{"formula": "Mn5Ru", "sg": "#38", "xc": "r²SCAN+rVV10", "cell volume V [Å³]": 130.9, "number of formula units Z": 2, "volume per atom [Å³]": 10.91}
{"formula": "Zr3Ni3Ge2Si", "sg": "#189", "xc": "HSE", "unit cell volume (9 atoms) [Å³]": 137.5}
{"formula": "ZrSn2S2Se4", "sg": "#156", "xc": "vdW-DF", "unit cell volume [Å³]": 253.1, "number of formula units Z": 1, "volume per atom [Å³]": 28.13}
{"formula": "LaAgF4", "sg": "#123", "xc": "HSE", "unit-cell volume (6 atoms) [Å³]": 97.73, "volume per atom [Å³]": 16.29}
{"formula": "Nb3Co2NiSi3", "sg": "#156", "xc": "LDA", "cell volume (9 atoms) [Å³]": 129.9, "volume per atom [Å³]": 14.44}
{"formula": "Sc3Zr2Al3", "sg": "#71", "xc": "r²SCAN", "unit cell volume [Å³]": 326.7, "number of atoms in the cell": 16, "volume per atom [Å³]": 20.42}
{"formula": "HfTaNbZrO8", "sg": "#35", "xc": "PET-OMat-S (machine-learned potential)", "unit cell volume (24 atoms) [Å³]": 302.9}
{"formula": "α2-Ti3Al", "xc": "r²SCAN", "unit-cell volume (Z = 2) [Å³]": 132.5}